DFT results

Q: What does r2SCAN give for Ni2Pd9Cu (P4/mmm)?
A: The magnetic moment is 0.39 μB/atom.

Q: What does r2SCAN+U give for Ni2Ra2RbF9 (R3m, #160)?
A: The enthalpy of formation is -3.21 eV atom⁻¹.

Task: estimate the PBEsol result for Al4CuAg2Ir (P3m1, #156) (+1.6% [11-20] uniaxial strain).
Answer: lowest zone-centre optic mode frequency (negative when imaginary) 37.29 cm⁻¹

Q: What does r2SCAN give for NbLaCa2O6 (Pc, #7) (for T = 300 K)?
A: The κL along a in a single 100 nm grain is 1.4 W/m-K, the κL ∥ b (within one 100 nm grain) is 1.4 W/m-K and the intragrain lattice thermal conductivity along c for a grain size of 100 nm is 1.4 W/m-K.

Task: estimate the r2SCAN+rVV10 with HSE06 band edges result for a vacancy on the In sublattice in InBiBa2Se5 (Cmc2_1, #36) (in the growth limit that most favours this defect) (remark: further charges may be stable).
Answer: E_f(q = -3, EF = E_VBM) 4.29 eV

Q: What does r2SCAN give for a Pb-on-Sb substitution (site 2 of 3) in AuPd3La2Sb4 (C222, #21) (sublattice concentration 1/12)?
A: The substitution energy is 0.42 eV.

Task: estimate the r2SCAN result for Lu5Ni2In4 (Pbam).
Answer: EFG tensor eigenvalue Vzz for Ni 4.25 ×10²¹ V/m², asymmetry parameter of the electric field gradient at Ni 0.33, absolute value of the nuclear quadrupole coupling constant of nickel 16.6 MHz and position of the highest-frequency peak in the nickel NQR spectrum 8.47 MHz

Task: estimate the r2SCAN+SOC result for n-type conduction in Al2MgCa4Si3O14 (P1, #1).
Answer: S at carrier concentration 1e+18 cm⁻³ and T = 600 K -490 μV K⁻¹, S at carrier concentration 1e+19 cm⁻³ and T = 600 K -295 μV K⁻¹ and S at carrier concentration 1e+20 cm⁻³ and T = 600 K -122 μV K⁻¹